{"formula": "tetragonal ordered Ta₀.₂₅Nb₀.₇₅Ru", "sg": "No. 123", "case": "(100) slab, a half layer of Ru termination above TaNb₃", "xc": "r²SCAN", "outward relaxation of surface Ru atoms relative to the slab center [Å]": -0.25}
{"formula": "tetragonal Ni₃Cu", "sg": "No. 123", "case": "(100) slab, a half layer of NiCu termination above 2 Ni", "xc": "r²SCAN", "outward relaxation of surface Ni atoms relative to the slab center [Å]": -0.12, "outward relaxation of surface Cu atoms relative to the slab center [Å]": -0.08}